{"formula": "Sr4PdPb", "sg": "Pmn2_1, No. 31", "xc": "DFT (PBE)", "unit cell volume [Å³]": 447.3, "number of atoms in the cell": 12, "volume per atom [Å³]": 37.28}
{"formula": "K2NaH3F6", "sg": "C2/m, No. 12", "xc": "DFT (PBEsol)", "unit cell volume (Z = 2) [Å³]": 362.6, "volume per atom [Å³]": 15.11}
{"formula": "HfScZn2", "sg": "Fm-3m, No. 225", "xc": "hybrid DFT (HSE06)", "unit-cell volume [Å³]": 294.0, "number of formula units Z": 4}
{"formula": "Sr3TeO6", "sg": "R-3, No. 148", "xc": "DFT (r2SCAN)", "volume of the conventional unit cell (hexagonal axes) [Å³]": 450.0, "number of formula units Z": 3}
{"formula": "MgCd7O8", "sg": "P3m1", "xc": "DFT (r2SCAN)", "cell volume (16 atoms) [Å³]": 250.1}
{"formula": "tetragonal perovskite SrSnO3", "xc": "DFT (PBEsol)", "cell volume V (20 atoms) [Å³]": 265.3}
{"formula": "Ba6MgAl2", "sg": "Immm, No. 71", "xc": "DFT (r2SCAN)", "unit cell volume [Å³]": 1705, "number of atoms in the cell": 36}
{"formula": "Ca2ZrTiO6", "sg": "Fm-3m, No. 225", "xc": "LAK", "volume of the unit cell (40 atoms) [Å³]": 515.4}
{"formula": "BiNbSb2Te6", "sg": "P31m", "xc": "r²SCAN+rVV10", "cell volume [Å³]": 938.7, "number of atoms in the cell": 30}
{"formula": "HfTiNi8", "sg": "P4/m", "xc": "vdW-DF3-opt2", "unit cell volume [Å³]": 118.1, "number of formula units Z": 1, "volume per atom [Å³]": 11.81}
{"formula": "In2AlF9", "sg": "P321", "xc": "DFT (r2SCAN)", "conventional cell volume (12 atoms) [Å³]": 184.4}
{"formula": "SnMoO4F2", "sg": "Pmmm, No. 47", "xc": "PET-MAD-S 1.6 (machine-learned potential)", "unit cell volume [Å³]": 121.2, "number of formula units Z": 1, "volume per atom [Å³]": 15.15}
{"formula": "cubic quadruple perovskite Mn7CdO12", "xc": "PBE+U", "cell volume (Z = 2) [Å³]": 421.2}
{"formula": "V3MnC2", "sg": "Pc, No. 7", "xc": "DFT (r2SCAN)", "unit cell volume [Å³]": 128.2, "number of atoms in the cell": 12}
{"formula": "La5As4S", "sg": "I4/mmm, No. 139", "xc": "DFT (r2SCAN)", "cell volume V [Å³]": 579.1, "number of formula units Z": 2}
{"formula": "YFe2Al10", "sg": "Cmcm", "xc": "DFT (r2SCAN)", "volume of the conventional unit cell (52 atoms) [Å³]": 798.2}
{"formula": "Ba3MgNb2O9", "sg": "P-3m1", "xc": "PBE+D3", "unit cell volume (15 atoms) [Å³]": 205.3}
{"formula": "NaTlCl4", "sg": "I4_1/a, No. 88", "xc": "DFT (PBEsol)", "cell volume V (Z = 4) [Å³]": 627.4}
{"formula": "CaFeCoAs2", "sg": "I-4m2, No. 119", "xc": "DFT (PBE)", "unit cell volume [Å³]": 168.6, "number of atoms in the cell": 10}
{"formula": "Zr6NiGa2", "sg": "P-62m, No. 189", "xc": "optB88-vdW", "volume of the conventional unit cell (9 atoms) [Å³]": 178.6}
{"formula": "KNaVNbO6", "sg": "Pmmm, No. 47", "xc": "DFT (PBE)", "conventional cell volume [Å³]": 118.8, "number of atoms in the cell": 10}
{"formula": "Fr2Tl3InCl6", "sg": "Amm2, No. 38", "xc": "DFT (PBEsol)", "remark": "doubtful: the cells may differ in a second way, such as a distortion that only some of them made, so their differences needn't come from the stated change", "cell volume V (24 atoms) [Å³]": 867.5}
{"formula": "Cs2Cu7Sb2", "sg": "P321, No. 150", "xc": "vdW-DF3-opt2", "cell volume V (Z = 1) [Å³]": 275.9}
{"formula": "NbO", "sg": "Pm-3m, No. 221", "xc": "DFT-LDA", "unit cell volume [Å³]": 72.39, "number of formula units Z": 3, "volume per atom [Å³]": 12.06}
{"formula": "AlGaAs2", "sg": "P-4m2, No. 115", "xc": "PET-OMAD-S (machine-learned potential)", "unit cell volume [Å³]": 182.5, "number of formula units Z": 2}
{"formula": "AgHg2AlTe4", "sg": "I-42m, No. 121", "xc": "r²SCAN+rVV10", "cell volume (Z = 2) [Å³]": 518.6}
{"formula": "BaMg2InSn", "sg": "P4/nmm, No. 129", "xc": "DFT (r2SCAN)", "unit cell volume (Z = 2) [Å³]": 293.0}
{"formula": "Pt4CuAl3", "sg": "Fmmm, No. 69", "xc": "DFT (r2SCAN)", "unit cell volume [Å³]": 449.4, "number of atoms in the cell": 32}
{"formula": "SbTeBr", "sg": "Pnma", "xc": "r²SCAN+rVV10", "unit cell volume [Å³]": 393.1, "number of atoms in the cell": 12}
{"formula": "Ni3RhCu2Al2", "sg": "Fmm2, No. 42", "xc": "PET-OMat-S (machine-learned potential)", "unit cell volume [Å³]": 389.7, "number of atoms in the cell": 32}
{"formula": "hcp La", "sg": "P63/mmc", "xc": "DFT (PBEsol)", "unit-cell volume (2 atoms) [Å³]": 68.97, "volume per atom [Å³]": 34.48}
{"formula": "BPH4", "sg": "Pmmn, No. 59", "xc": "r²SCAN+rVV10", "unit cell volume [Å³]": 120.5, "number of formula units Z": 2, "volume per atom [Å³]": 10.04}